Computed values

| Compound | Symmetry | Theory | Result |
|---|---|---|---|
| rhombohedral BiSb | R3m | PET-OMAD-S (machine-learned potential) | cell volume V (hexagonal axes, Z = 3) 193.6 Å³; volume per atom 32.27 Å³ |
| trigonal BIn₃N₆Sc₂ | P3m1 | HSE06 | cell volume 131.4 Å³; number of atoms in the cell 12 |
| CdHgSe2 | P3m1 | PBEsol | cell volume 114.2 Å³; number of formula units Z 1; volume per atom 28.55 Å³ |
| orthorhombic HgIn₂PbSe₄ | I222 | HSEsol | unit-cell volume 403.7 Å³; number of atoms in the cell 16 |
| orthorhombic PbSc₃Te₂ | Immm | r2SCAN+rVV10 | unit cell volume (Z = 2) 306.6 Å³ |
| rhombohedral Ge₃Sb₂Se₂Te₄ | R3m | rev-vdW-DF2 | unit-cell volume (hexagonal axes, Z = 3) 926.6 Å³ |
| Pb2OFI | Cmme | PBEsol | unit cell volume (Z = 4) 462.8 Å³; volume per atom 23.14 Å³ |
| tetragonal BrClH₂Sr₂ | P4mm | PET-OMat-S (machine-learned potential) | cell volume 128.0 Å³; number of atoms in the cell 6 |
| rhombohedral Ba₆Bi₇O₂₁ | R3̄ | r²SCAN | unit cell volume (hexagonal axes, Z = 3) 1690 Å³ |
| orthorhombic La₂MgO₅Pb | Immm | MACE-MPA-0 (machine-learned potential) | unit cell volume (Z = 2) 277.6 Å³; volume per atom 15.42 Å³ |
| orthorhombic Ac₂InTe | Cmcm | r2SCAN+rVV10 | cell volume V 589.9 Å³; number of atoms in the cell 16 |
| skutterudite LaRu₄Sb₁₂ | - | r2SCAN, at 300 K with vibrations | cell volume V 821.4 Å³; number of atoms in the cell 34 |